DFT results

* CuAsBr (R-3m): r2SCAN+rVV10 normalized first moment of the occupied Br 4p projected density of states about E_F -3.84 eV
* La4PdS7 (C2/m): DFT (r2SCAN) normalized first moment of the occupied S 3p projected density of states about E_F -1.99 eV
* CsCdAmTe3 (Cmcm): r2SCAN+rVV10 normalized first moment of the occupied Am 5f projected density of states about E_F -0.70 eV, number of 5s electrons per tellurium atom in filled states 1.7, normalized first moment of the occupied Te 5s projected density of states about E_F -10.54 eV, number of 5p electrons per tellurium atom in filled states 4.7, normalized first moment of the occupied Te 5p projected density of states about E_F -1.87 eV
* Mg30MnAlO32 (P4/mmm): r2SCAN+U normalized first moment of the occupied Mn 3d projected density of states about E_F -2.62 eV, number of 3p electrons per aluminum atom in filled states 0.7, normalized first moment of the occupied Al 3p projected density of states about E_F -9.19 eV, number of 2p electrons per oxygen atom in filled states 5.5, normalized first moment of the occupied O 2p projected density of states about E_F -7.40 eV
* InSnBi2 (Fm-3m): r2SCAN+rVV10 normalized first moment of the occupied Sn 5p projected density of states about E_F -3.13 eV, number of 6s electrons per bismuth atom in filled states 1.8, normalized first moment of the occupied Bi 6s projected density of states about E_F -10.79 eV, number of 6p electrons per bismuth atom in filled states 3.0, normalized first moment of the occupied Bi 6p projected density of states about E_F -2.85 eV
* EuCo2As2 (I4/mmm): DFT (r2SCAN) normalized first moment of the occupied As 4s projected density of states about E_F -12.03 eV, number of 4p electrons per arsenic atom in filled states 3.6, normalized first moment of the occupied As 4p projected density of states about E_F -4.34 eV
* Y4GeTeS2 (P2/m): DFT (r2SCAN) normalized first moment of the occupied Te 5s projected density of states about E_F -12.70 eV, number of 5p electrons per tellurium atom in filled states 4.5, normalized first moment of the occupied Te 5p projected density of states about E_F -4.28 eV, number of 3p electrons per sulfur atom in filled states 4.7, normalized first moment of the occupied S 3p projected density of states about E_F -5.17 eV
* Sc4CuAuC2 (P-6m2): DFT (r2SCAN) normalized first moment of the occupied C 2p projected density of states about E_F -2.29 eV
* Rb3Ce3GeS8 (R-3m): r2SCAN+rVV10 normalized first moment of the occupied Ge 4s projected density of states about E_F -6.10 eV, number of 4p electrons per germanium atom in filled states 1.7, number of 3p electrons per sulfur atom in filled states 4.7, normalized first moment of the occupied S 3p projected density of states about E_F -2.41 eV
* ThFe2SiC (Cmcm): DFT (r2SCAN) normalized first moment of the occupied Si 3p projected density of states about E_F -3.35 eV, number of 2p electrons per carbon atom in filled states 3.2, normalized first moment of the occupied C 2p projected density of states about E_F -3.34 eV
* Ca2In2Bi3 (C2/m): r2SCAN+rVV10 normalized first moment of the occupied Bi 6p projected density of states about E_F -2.05 eV
* LiYCu2As2 (P-3m1): DFT (r2SCAN) normalized first moment of the occupied As 4p projected density of states about E_F -3.96 eV
* Li3Mn2NpSe6 (C2/m): DFT (r2SCAN) normalized first moment of the occupied Se 4p projected density of states about E_F -2.70 eV
* La3Bi2S (P-3m1): r2SCAN+rVV10 normalized first moment of the occupied Bi 6p projected density of states about E_F -2.07 eV, number of 3p electrons per sulfur atom in filled states 4.6, normalized first moment of the occupied S 3p projected density of states about E_F -4.43 eV
* YInBi2 (P4/mmm): r2SCAN+rVV10 normalized first moment of the occupied Bi 6s projected density of states about E_F -11.09 eV, number of 6p electrons per bismuth atom in filled states 3.3, normalized first moment of the occupied Bi 6p projected density of states about E_F -3.03 eV
* Na2MnNpTe4 (P2/m): r2SCAN+rVV10 normalized first moment of the occupied Te 5s projected density of states about E_F -10.61 eV, number of 5p electrons per tellurium atom in filled states 4.7, normalized first moment of the occupied Te 5p projected density of states about E_F -2.18 eV